Calculated properties

crystal; symmetry; system; method; result
Ge2 Mg1 Si1 Y1; P3m1; keeping the MgYGaGe2 lattice; MS-B86bl; mean density of states in a window of roughly ±0.2 eV centred on EF 0.443 states/eV per atom
Al3 Co1 Pt1 Ru1; P4mm; -; GGA-PBEsol; "mean density of states in a window of roughly ±0.2 eV centred on EF 0.344 states/eV per atom; spin polarization near EF 5.28 %; largest local magnetic moment (spin contribution) 0.302 μ_B"
tantalum disulfide; Fmm2; -; EV93; "mean density of states in a window of roughly ±0.2 eV centred on EF 0.754 states/eV per atom; average Fermi velocity 2.668 10⁵ m/s"
Al2 Ir1 Pt2; P-3m1; 20 GPa; sX-LDA; mean density of states in a window of roughly ±0.2 eV centred on EF 0.147 states/eV per atom
Zn4Al; Cmmm; -; HSE; mean density of states in a window of roughly ±0.2 eV centred on EF 0.240 states/eV per atom
MoNi3; Pmmn; -; LDA (VWN); mean density of states in a window of roughly ±0.2 eV centred on EF 0.778 states/eV per atom
Al5 Co1 Mn4; P4/mmm; -; vdW-DF-C09; "mean density of states in a window of roughly ±0.2 eV centred on EF 0.475 states/eV per atom; spin polarization near EF -27.39 %; largest local magnetic moment (spin contribution) 2.155 μ_B"
Hf1 Mn1 Ru1 Ti1; P4mm; -; GGA-PBEsol; "mean density of states in a window of roughly ±0.2 eV centred on EF 0.639 states/eV per atom; average Fermi velocity 4.199 10⁵ m/s; spin polarization near EF -44.20 %; GH 87.13 GPa; E_VRH 227.9 GPa; elastic stiffness constant C11 360.1 GPa"